Computed values

With r2SCAN+D3(BJ)-ATM, we obtain for hexagonal BiNaK$_{2}$ [P6$_{3}$/mmc] ((0001)-plane biaxial strain: -3%) a cell volume per atom of 36.7 Å3/atom.
With r2SCAN+rVV10, we obtain for orthorhombic VCuK$_{2}$Se$_{4}$ [Fddd] a G-modulus of 11.4 GPa, a Young's modulus of 29.5 GPa, a Poisson ratio of 0.30, a ρ$_{calc}$ of 3.95 g/cm³, a modulus of hydrostatic compression of 22.7 GPa and an A$_{U}$ of 1.8.
Calculations on hexagonal SnCrO$_{2}$ [P6$_{3}$/mmc] with HSE06 yield a softest optical mode frequency at q = 0 (negative if unstable) of 41.43 cm^-1.
Calculations on rhombohedral PuTlNa$_{2}$Br$_{6}$ [R3] with r2SCAN+rVV10 shifted to the HSE06 gap yield a direct-transition absorption onset at α = 1 × 10⁴ cm⁻¹ of 4.58 eV, a theoretical onset–gap separation (E$_{onset}$ − E$_{gap}$) of 1.28 eV, a direct-transition absorption onset at α = 10 × 10⁴ cm⁻¹ of 5.74 eV, a direct optical absorption coefficient α at λ = 589 nm of 0.00 per μm and an ideal solar conversion efficiency of a 0.5 micron thick PV cell without phonon-assisted absorption of 0.5 %.
With r2SCAN+rVV10, we obtain for SrZn2Bi2 [I4/mmm] a free-carrier plasma frequency of 6.00 eV, a Fermi velocity v$_{F}$ (rms) of 12.4 ×10⁵ m/s, a product of resistivity and mean free path of 18.4 ×10⁻¹⁶ Ω m², a smallest intraband plasma frequency of 1.51 eV, a maximum plasma energy ħω_p of 7.27 eV and a ρλ product along the best axis of 12.8 ×10⁻¹⁶ Ω m².
Calculations on La2Pd2SbAs [P-6m2] with r²SCAN yield an incompressibility of 90 GPa.
Calculations on trigonal ScSiTe$_{3}$ [P-31m] (at a temperature of 300 K) with r2SCAN+rVV10 yield a median phonon mean free path for heat conduction of 65 nm, a median heat-carrier speed of 1.9 km s⁻¹ and a median lifetime of the phonons responsible for heat conduction of 29 ps.
With r²SCAN, we obtain for orthorhombic Cu$_{4}$Pt$_{2}$Co(1 0 0) surface [Immm] (4.0 Å thick film) a work function Φ of 4.65 eV.
With HSE06, we obtain for the (010) surface of Ga2SSeTe [Cm] (9.7 Å film) a surface formation energy of 0.25 J m⁻².
With PBEsol, we obtain for a (110) film of Pb3S2I2 (about 12 Å thick (on the ordered crystal's own axes), with Ge for the outermost Pb) a CBM depth below vacuum of 3.96 eV.
Calculations on orthorhombic Zn$_{2}$CuZr [Cmcm] with r²SCAN yield an unsigned quadrupole coupling constant (QCC) of Cu of 4.73 MHz, a highest zero-field quadrupole resonance frequency of the Cu nuclei of 2.69 MHz, an electric field gradient (EFG) V$_{zz}$ at zinc nuclei of 2.54 ×10²¹ V/m², a η of the EFG at Zn of 0.29, an unsigned quadrupole coupling constant (QCC) of Zn of 7.50 MHz and a highest zero-field quadrupole resonance frequency of the Zn nuclei of 2.21 MHz.
Calculations on In0.0625Ga0.9375As/AlAs0.25P0.75 on AlAs0.25P0.75(001) with HSE06 + SOC yield a CBO (AlAs$_{0.25}$P$_{0.75}$ − In$_{0.0625}$Ga$_{0.9375}$As) of -0.274 eV, a VBO (In$_{0.0625}$Ga$_{0.9375}$As − AlAs$_{0.25}$P$_{0.75}$) of 1.10 eV, a theoretical band gap of In$_{0.0625}$Ga$_{0.9375}$As of 1.29 eV and a theoretical band gap of AlAs$_{0.25}$P$_{0.75}$ of 2.11 eV.